Formula; Space group; Theory; Heat capacity at constant volume (50 K) [J/(mol K)]; Heat capacity at constant volume (100 K) [J/(mol K)]; Heat capacity at constant volume (200 K) [J/(mol K)]; Heat capacity at constant volume (298 K) [J/(mol K)]; Heat capacity at constant volume (600 K) [J/(mol K)]; Heat capacity at constant volume (1000 K) [J/(mol K)]
BaCaO₂; Pnma; r2SCAN; 19.6; 46.8; 77.2; 88.0; 96.4; 98.4